{"formula": "BaCuMnSe3", "sg": "Cmcm", "xc": "r²SCAN", "field gradient Vzz (Ba) [×10²¹ V/m²]": 3.98, "field gradient's asymmetry (Ba)": 0.20, "quadrupole coupling size (Ba) [MHz]": 22.7, "highest NQR line (Ba) [MHz]": 11.4, "field gradient Vzz (Cu) [×10²¹ V/m²]": -1.40, "field gradient's asymmetry (Cu)": 0.39}
{"formula": "wurtzite GaN", "case": "point defect Ba_Ga", "xc": "r2SCAN with HSE06 band edges", "remark": "further charges may be stable", "unpaired electrons (charge +1)": 2, "unpaired electrons (charge 0)": 1, "unpaired electrons (charge -1)": 0.00}
{"formula": "Cs₂Ni₃S₄", "sg": "No. 194", "xc": "r2SCAN+rVV10 shifted to the HSE06 gap", "calculated onset above band gap [eV]": 0.41, "onset of direct absorption at 10 per μm [eV]": 2.97, "direct absorption at 589 nm [per μm]": 0.00, "efficiency of an ideal solar cell 0.5 μm thick by direct absorption [%]": 6.1}
{"formula": "AgTaO3", "sg": "Pnma", "xc": "r²SCAN", "remark": "with most of the surface rearranged", "mean surface energy of the equilibrium shape [J/m²]": 0.97, "share of the equilibrium shape on its main form of face [%]": 26, "flatness of the equilibrium shape": 1.11, "elongation of the equilibrium shape": 1.04, "sphericity of the equilibrium shape": 0.95, "formation energy of a 5 nm particle [eV per atom]": -2.138}
{"formula": "KNpVBr6", "sg": "P-31c", "xc": "r2SCAN+U+rVV10", "energy above hull [meV/atom]": 63, "density [g/cm³]": 4.38, "formation energy with spin-orbit coupling [eV/atom]": -1.635}
{"formula": "Ca₃MgTe₄", "sg": "No. 65", "case": "(010)-oriented surface, top layer Ca₂Te₂, then CaMgTe₂, from the bulk band edges", "xc": "HSE06", "surface ionization energy [eV]": 4.62}
{"formula": "YPt₂GeSi", "sg": "No. 129", "xc": "r²SCAN", "electrons per atom (filled shells, Ge 4p)": 3.0, "band centre from the Fermi level (filled shells, Ge 4p) [eV]": -4.19, "electrons per atom (filled shells, Si 3p)": 2.9, "band centre from the Fermi level (filled shells, Si 3p) [eV]": -4.43}
{"formula": "(HBr)(HI)", "sg": "Pmn21", "xc": "derived from HSE06, and from the study of self-trapping (r2SCAN+rVV10, with the carrier's self-interaction removed), with any spin-orbit correction", "calculated band gap, with any spin-orbit shift, less the depth of the self-trapped hole's level [eV]": 3.38}
{"formula": "Ag₂CdSiTe₂Se₂", "sg": "No. 5", "case": "point defect V_Si", "xc": "r2SCAN+rVV10 with HSE06 band edges", "transition level above valence band (+2/0) [eV]": 0.35, "transition level below conduction band (+2/0) [eV]": 0.98, "transition level above valence band (-1/-2) [eV]": 1.06, "transition level below conduction band (-1/-2) [eV]": 0.27}
{"formula": "ZrO2", "sg": "Pca21", "case": "Sn on Zr's site, in the growth that favours it most", "xc": "r2SCAN with HSE06 band edges", "remark": "further charges may be stable", "formation energy with Fermi level in mid gap [eV]": 0.62}
{"formula": "Ba4Zn3", "sg": "I4/mmm", "xc": "r2SCAN+rVV10", "interband ε2 (0.5 eV)": 53, "interband ε2 (0.75 eV)": 39, "interband ε2 (1 eV)": 29, "interband ε2 (1.25 eV)": 22, "interband ε2 (1.5 eV)": 17, "interband ε2 (2 eV)": 11}
{"formula": "Y₂PdMn₃Sn₄", "sg": "No. 115", "xc": "PBEsol", "volume [Å³/atom]": 21.0}
{"formula": "In₂CrCl₄", "sg": "No. 139", "xc": "r2SCAN+U+rVV10", "colour CIELAB (L*)": 44, "colour CIELAB (a*)": -2, "colour CIELAB (b*)": -2, "colour CIELAB (C*)": 3}
{"formula": "Rb2ThI4Br2", "sg": "C2/m", "xc": "r2SCAN+rVV10", "band centre from the valence band top (filled shells, I 5p) [eV]": -1.11, "electrons per atom (filled shells, Br 4p)": 5.4, "band centre from the valence band top (filled shells, Br 4p) [eV]": -1.77}
{"formula": "Ni2ZnAl", "sg": "P4/mmm", "xc": "r²SCAN", "highest phonon energy [meV]": 48}
{"formula": "Y₃CuAg", "sg": "No. 63", "xc": "r²SCAN", "bulk modulus [GPa]": 62}
{"formula": "NaPuTeSe", "sg": "R3m", "xc": "r2SCAN+rVV10", "site moments (Pu) [μB]": 4.86, "site moments (Te) [μB]": -0.09, "site moments (Se) [μB]": -0.07}
{"formula": "HfGe₂O₆", "sg": "No. 15", "case": "point defect Ge_Hf", "xc": "r2SCAN with HSE06 band edges", "emission width at 300 K (hole capture at charge -2) [eV]": 0.72}
{"formula": "VFeSb", "sg": "P63/mmc", "case": "+1.5% uniaxial strain along [1-100]", "xc": "PBEsol+DMFT", "largest lasting moment of a d shell in the paramagnet [μB]": 0.672, "largest instantaneous moment of a d shell [μB]": 2.023, "mass enhancement of the quasiparticles": 1.700}
{"formula": "CaAl₂O₄", "sg": "No. 11", "case": "-0.8% (001) biaxial strain", "xc": "rigid-ion Morse (force field)", "energy relative to the unstrained cell [meV/atom]": 1.588, "mean in-plane stress, positive in tension [GPa]": -3.133}
{"formula": "BiO₂", "sg": "No. 15", "case": "Bi and O on each other's sites, charge: 0", "xc": "r²SCAN", "remark": "ends as another defect, in which an exchanged atom lies far from the site that it was given", "energy to exchange two nearby atoms [eV]": 7.65}
{"formula": "Sc₂TeS₂", "sg": "No. 71", "case": "point defect Zr_Sc", "xc": "r2SCAN+rVV10 with HSE06 band edges", "remark": "further charges may be stable", "transition level above valence band (+1/0) [eV]": 1.23, "transition level below conduction band (+1/0) [eV]": 0.29}
{"formula": "Sr3Rh4Sb4", "sg": "I-43m", "xc": "r²SCAN", "field gradient Vzz (Sr) [×10²¹ V/m²]": -12.7, "field gradient's asymmetry (Sr)": 0.00, "quadrupole coupling size (Sr) [MHz]": 93.7, "highest NQR line (Sr) [MHz]": 15.6, "field gradient Vzz (Rh) [×10²¹ V/m²]": -0.44, "field gradient's asymmetry (Rh)": 0.00}
{"formula": "K4La3PuO8", "sg": "R-3m", "xc": "r2SCAN+U", "sizes of spin moments (with spin-orbit coupling, Pu) [μB]": 4.27}